We ran r²SCAN+D3(BJ) on C₁₄H₁₄N₄O₄ (space group No. 2) ((100) plane strained biaxially by +1.5%) (remark: doubtful) and found that its effective mass of electrons is 4.17 m_e. When V₄ZnMgO₁₀ (space group No. 38) is calculated with r²SCAN+U, the formation enthalpy is -2.45 eV/atom. When Sr2Ge (space group Fm-3m) is calculated with r2SCAN, the average Bader volume of Sr is 24.7 Å^3 and the average Bader volume of Ge is 62.3 Å^3. We ran r2SCAN on Nb₂Sn₂O₇ (space group No. 12) and found that its electron polaron level depth (E_CBM − ε_pol) is 0.98 eV, its electron self-trapping energy is 0.34 eV and its Nb-centered electron polaron level depth is 0.98 eV. When Ca at the Mg position (Ca_Mg) in MnMg₂O₃ (space group No. 12) (1 out of 8) is calculated with HSE06, the ΔE_sub is 0.34 eV. We ran r2SCAN on AlIn₃Sb₄ (space group No. 215) and found that its thermal-expansion term (dE_g/dT)_TE at 300 K is -0.11 meV/K, its lattice expansion contribution to the zero-point renormalization of the band gap is -21 meV and its ΔEg(300 K) from thermal expansion (incl. zero-point) is -39 meV. When InNaO (space group No. 63) is calculated with r2SCAN, the total magnetic moment per atom is 0.00 μB per atom. When RaSiH₆ (space group No. 166) is calculated with r2SCAN, the silicon 3p occupation number per atom is 2.7, the mean energy of the filled silicon 3p states measured from the valence band edge is -3.80 eV, the hydrogen 1s occupation number per atom is 1.3 and the mean energy of the filled hydrogen 1s states measured from the valence band edge is -2.75 eV. We ran r2SCAN on AlFe₂ (space group No. 139) and found that its iron 3d occupation number per atom is 6.8, its DOS-weighted average of E − EF over occupied Fe 3d states is -2.60 eV, its aluminum 3p occupation number per atom is 2.6 and its DOS-weighted average of E − EF over occupied Al 3p states is -3.89 eV. When V₃Cr₂TlS₈ (space group No. 8) is calculated with r2SCAN, the Cr spin moment magnitude (with SOC) is 2.72 Bohr magnetons, the V spin moment magnitude (with SOC) is 1.60 Bohr magnetons and the total spin moment M_spin with spin–orbit coupling (SOC) is 4.00 μB per formula unit. We ran HISS on the (010) surface of In2VO5 (space group Cmcm) (10.7 Å film) (remark: doubtful) and found that its surface electron affinity (EA) is 5.23 eV. We ran r²SCAN+rVV10 on Co(0001) on NiSi2(110) (fluorite structure) (remark: this method failed its lab check) and found that its work of separation (WoS) is 3.99 J m⁻², its work of adhesion (capped at twice the metal surface energy) is 3.99 J m⁻² and its wetting angle is 55 degrees. When AuK₂P (space group No. 63) is calculated with r²SCAN+rVV10 shifted to the HSE06 gap, the RI (long-wavelength limit) is 2.61, the high-frequency dielectric constant is 6.83, the index of refraction n for 589 nm light is 3.29, the birefringence in the long-wavelength limit is 0.641, the birefringence value (Δn) at λ = 589 nm is 1.217 and the optical absorption edge at 1 μm⁻¹ (direct transitions only) is 2.04 eV. When a N-on-Zn antisite (N_Zn) in Zn₄P₆N₁₂S (space group No. 217) is calculated with r²SCAN with HSE06 band edges, the E(+2/+1) - E_VBM is 1.17 eV, the E_CBM - E(+2/+1) is 4.66 eV, the E(+1/0) - E_VBM is 1.73 eV, the E_CBM - E(+1/0) is 4.09 eV, the E(0/-1) - E_VBM is 1.98 eV and the E_CBM - E(0/-1) is 3.85 eV. We ran r²SCAN+rVV10 on Si₂₃.₃P₆.₈K₄.₁O₆₅.₈ glass (remark: a learned potential made the glass) and found that its Cahill-Watson-Pohl minimum thermal conductivity at T = 300 K is 0.88 W/(m K), its κ_min (Cahill-Pohl, high-T limit) is 0.97 W/(m K), its P-wave velocity VP is 4.72 km/s and its vT is 2.91 km/s. We ran PBEsol on zincblende MnN (remark: doubtful: a reported test of magnetic order or of stability may not show what is said of it) and found that its density of states N(E) averaged over approximately EF ± 0.4 eV is 0.926 states/eV per atom. We ran r²SCAN+rVV10 on C28H26Mn2N4O10 (space group P-1) and found that its electric field gradient Vzz at Mn is 4.80 ×10²¹ V/m², its manganese electric field gradient (EFG) asymmetry parameter is 0.60, its magnitude of CQ(Mn) is 38.3 MHz and its maximum manganese nuclear quadrupole resonance (NQR) frequency is 10.8 MHz. We ran r2SCAN on PtMn₂Zr₃ (space group No. 123) and found that its ρλ along the worst axis is 71.4 ×10⁻¹⁶ Ω m². We ran r2SCAN on Ba3Zn5 (space group C2/m) and found that its closest Zn–Zn contact distance is 2.49 Å, its minimum barium–zinc bond distance d_min is 3.28 Å and its closest Ba–Ba contact distance is 3.46 Å. When GaVTiN (space group No. 186) is calculated with PBEsol, the formation enthalpy is -1.12 eV/atom. When Mo₃WSe₈ (space group No. 187) is calculated with r²SCAN+rVV10, the bulk modulus B0 is 51 GPa. When Na3InI2Cl4 (space group P-1) (+3% biaxial strain in the (001) plane) is calculated with PET-OMAD-S+D3(BJ) (machine-learned potential), the ΔE vs. the undeformed cell is 4.540 meV/atom and the mean biaxial stress (tension positive) is 0.889 GPa. We ran r²SCAN+U shifted to the HSE06 gap on MnS₃O₉ (space group No. 9) and found that its RI at 589 nm (32° from the c axis) is 1.59, its refractive index nb at 589 nm is 1.64 and its n(589 nm) at 11° from the a axis is 1.72. When a S-on-Zn antisite (S_Zn) in Zn₈Se₇S (space group No. 216) (16e site at (0.62, 0.62, 0.62), most favorable growth conditions for the defect) is calculated with r²SCAN with HSE06 band edges (remark: further charges may be stable), the formation energy (EF = Eg/2) is 2.29 eV.